Compound	Symmetry	Case	Method	Remark	Result
novgorodovaite (Ca<sub>2</sub>(C<sub>2</sub>O<sub>4</sub>)Cl<sub>2</sub>·2H<sub>2</sub>O)	-	holes	r2SCAN+SOC	The holes are so heavy that they may hop rather than move in bands, which the calculation assumes	absolute Seebeck coefficient S(T = 600 K) at doping level N = 1e+18 cm⁻³ 816 μV/K; absolute Seebeck coefficient S(T = 600 K) at doping level N = 1e+19 cm⁻³ 617 μV/K; absolute Seebeck coefficient S(T = 600 K) at doping level N = 1e+20 cm⁻³ 418 μV/K; absolute Seebeck coefficient S(T = 600 K) at doping level N = 1e+21 cm⁻³ 217 μV/K
Pt<sub>5</sub>BaGe<sub>2</sub>	Immm, no. 71	-	r2SCAN	-	Ba 5p orbital occupancy per atom 6.0; normalized first moment of the occupied Ba 5p projected density of states about E<sub>F</sub> -13.14 eV; Pt 5d orbital occupancy per atom 9.1; normalized first moment of the occupied Pt 5d projected density of states about E<sub>F</sub> -3.50 eV; Ge 4s orbital occupancy per atom 1.5; normalized first moment of the occupied Ge 4s projected density of states about E<sub>F</sub> -9.60 eV